DFT results

r2SCAN meta-GGA gives Au3Ba4Ga [Pmm2, orthorhombic] a cell volume V of 273.5 Å³, a number of atoms in the cell of 8 and a volume per atom of 34.19 Å³. r2SCAN+rVV10 predicts that 2H-WSe2 [P63/mmc] has a cell volume V of 124.6 Å³ and a number of atoms in the cell of 6. r2SCAN meta-GGA predicts that NaS5ScZn3 [R3m, rhombohedral] has a cell volume V (hexagonal axes) of 597.0 Å³ and a number of atoms in the cell of 30. HISS predicts that Ag3RhSr4 [R-3m, rhombohedral] has a cell volume V (hexagonal axes) of 696.1 Å³ and a number of atoms in the cell of 24. DFT (PBE) predicts that MgS3Se3Sn2Zn3 [P31m, trigonal] has a cell volume V of 312.9 Å³, a number of formula units Z of 1 and a volume per atom of 26.08 Å³. r2SCAN meta-GGA predicts that O4SSr2W [P2/c, monoclinic] has a cell volume V (Z = 10) of 1554 Å³ and a volume per atom of 19.43 Å³. DFT (PBEsol) predicts that Al4In2P3Sb3 [P-4m2, tetragonal] has a cell volume V (12 atoms) of 313.1 Å³ and a volume per atom of 26.09 Å³. r2SCAN+rVV10 gives AsBO3 [P-1, triclinic] a cell volume V of 123.5 Å³ and a number of formula units Z of 2.